Calculated properties

GaInO6Sc2 in P-3m1 by SG4 -> volume of the unit cell 121.9 Å³, number of formula units Z 1
TiNb4Mo in F-43m by TPSS -> volume of the unit cell (Z = 4) 433.8 Å³, volume per atom 18.08 Å³
Al5CoW2 in P4/mmm by AM05 -> unit cell volume 113.5 Å³, number of formula units Z 1
GeOs2Ti in Fm-3m by rSCAN -> unit cell volume 225.4 Å³, number of formula units Z 4